Calculated properties

r2SCAN meta-GGA predicts that Rh4Si4Sr3 in #71 has an imaginary dielectric function ε2 (interband only) at 0.5 eV of 60, an imaginary dielectric function ε2 (interband only) at 0.75 eV of 42, an imaginary dielectric function ε2 (interband only) at 1 eV of 34, an imaginary dielectric function ε2 (interband only) at 1.25 eV of 26, an imaginary dielectric function ε2 (interband only) at 1.5 eV of 21 and an imaginary dielectric function ε2 (interband only) at 2 eV of 14.
r2SCAN meta-GGA predicts that Sc4Se3S in Cmmm has an imaginary dielectric function ε2 (interband only) at 0.5 eV of 15, an imaginary dielectric function ε2 (interband only) at 0.75 eV of 36, an imaginary dielectric function ε2 (interband only) at 1 eV of 31, an imaginary dielectric function ε2 (interband only) at 1.25 eV of 17, an imaginary dielectric function ε2 (interband only) at 1.5 eV of 11 and an imaginary dielectric function ε2 (interband only) at 2 eV of 5.4.
r2SCAN meta-GGA gives La4GaSiN in Cmcm an imaginary dielectric function ε2 (interband only) at 0.5 eV of 30, an imaginary dielectric function ε2 (interband only) at 0.75 eV of 28, an imaginary dielectric function ε2 (interband only) at 1 eV of 27, an imaginary dielectric function ε2 (interband only) at 1.25 eV of 22, an imaginary dielectric function ε2 (interband only) at 1.5 eV of 18 and an imaginary dielectric function ε2 (interband only) at 2 eV of 14.
r2SCAN meta-GGA predicts that La4Pd12Si in #229 has an imaginary dielectric function ε2 (interband only) at 0.5 eV of 40, an imaginary dielectric function ε2 (interband only) at 0.75 eV of 24, an imaginary dielectric function ε2 (interband only) at 1 eV of 19, an imaginary dielectric function ε2 (interband only) at 1.25 eV of 23, an imaginary dielectric function ε2 (interband only) at 1.5 eV of 16 and an imaginary dielectric function ε2 (interband only) at 2 eV of 15.
r2SCAN meta-GGA gives CsH2Pd in #63 an imaginary dielectric function ε2 (interband only) at 0.5 eV of 0.01, an imaginary dielectric function ε2 (interband only) at 0.75 eV of 0.01, an imaginary dielectric function ε2 (interband only) at 1 eV of 0.01, an imaginary dielectric function ε2 (interband only) at 1.25 eV of 0.07, an imaginary dielectric function ε2 (interband only) at 1.5 eV of 0.03 and an imaginary dielectric function ε2 (interband only) at 2 eV of 0.98.